{"compound": "Ti15FeC15N", "space_group": "R-3m", "system": "double counting: fixed, bands: pbesol, kelvin: 600", "method": "PBEsol+DMFT at 600 K with a fixed double counting, paramagnetic", "Eg (DMFT, paramagnetic) [eV]": 0.0, "mass enhancement m*/m from DFT+DMFT": 1.53, "γ_DMFT per f.u. [mJ/(mol K²)]": 39.5, "largest screened local moment along one axis from paramagnetic DMFT [Bohr magnetons]": 0.98, "largest instantaneous local magnetic moment along one axis from DMFT [Bohr magnetons]": 1.88}
{"compound": "orthorhombic Mg₃CdO₄", "space_group": "Imm2", "method": "PBEsol", "bulk modulus [GPa]": 125}
{"compound": "La2NiAgZn", "space_group": "P21/m", "method": "r2SCAN", "dNN(Ni–Zn) [Å]": 2.48, "dNN(La–Ni) [Å]": 2.69, "dNN(Ag–Zn) [Å]": 2.74}
{"compound": "tetragonal ScPt₂Ag", "space_group": "I4/mmm", "system": "neutral Sc monovacancy, 32-atom cell, from the pure elements", "method": "PBEsol", "energy of formation [eV]": 4.6}
{"compound": "monoclinic Sr₃AgIn₃", "space_group": "C2/m", "method": "r2SCAN", "calculated E_gap [eV]": 0.0}
{"compound": "triclinic Li₃SrAlO₄", "space_group": "P1̄", "method": "r2SCAN+U, at the ground state's structure", "estimated energy separation from the Ce³⁺ 5d state to the conduction band minimum [eV]": 1.94}
{"compound": "orthorhombic Y₂ZnSi₂", "space_group": "Immm", "method": "PET-MAD-S 1.6 (machine-learned potential)", "remark": "without LO-TO splitting", "highest phonon wavenumber at q = 0 (without LO–TO splitting) [cm-1]": 324}
{"compound": "rhombohedral CaMg₃(CO₃)₄", "space_group": "R32", "system": "Al-on-Mg substitution", "method": "r2SCAN with HSE06 band edges", "number of unpaired electrons in the +1 charge state": 0.00, "number of unpaired electrons in the 0 charge state": 1, "number of unpaired electrons in the -1 charge state": 0.00, "number of unpaired electrons in the -2 charge state": 1, "number of unpaired electrons in the -3 charge state": 0.00}
{"compound": "orthorhombic Y₄Pt₃Ga", "space_group": "Pmm2", "method": "r2SCAN", "electronic density of states N(EF) with SO coupling [per eV per atom]": 0.64}
{"compound": "orthorhombic disilicon dinitride oxide (Si₂N₂O)", "space_group": "Cmc2₁", "system": "O-on-N antisite defect", "method": "HSE06", "remark": "some electrons of O_N(-3) may be the host's own; shallow levels aren't counted", "lowest stable net charge [e]": -3}
{"compound": "rhombohedral YRh₂Pt", "space_group": "R3̄m", "method": "r2SCAN", "hyperbolic bandwidth [eV]": 0.00, "average interband ε₂ between 800 and 2500 nm": 66}
{"compound": "tetragonal silver indium telluride (AgInTe₂)", "space_group": "P4̄m2", "system": "at 300 K", "method": "r2SCAN+rVV10", "median mean free path Λ of thermal energy carriers [nm]": 19, "median phonon group velocity (heat-carrying modes) [km s⁻¹]": 1.4, "thermal-conductivity-weighted median phonon lifetime [ps]": 15}
{"compound": "orthorhombic TlCdPuTe₃", "space_group": "Cmcm", "method": "r2SCAN+rVV10", "heat of formation [eV atom⁻¹]": -0.9}
{"compound": "CsCl-type GdAg", "space_group": "Pm3̄m", "method": "r2SCAN", "Gd-5d N(EF) per eV per Gd atom": 0.77, "Gd-4f N(EF) per eV per Gd atom": 0.043, "Ag-4d N(EF) per eV per Ag atom": 0.056}
{"compound": "rhombohedral Sc₃TiAl₈", "space_group": "R3m", "method": "r2SCAN", "net spin moment [μB/atom]": 0.0}
{"compound": "Bi2CuO3(SO4)", "space_group": "C2/c", "method": "r2SCAN", "effective electron mass in the b direction [m_e]": 1.5}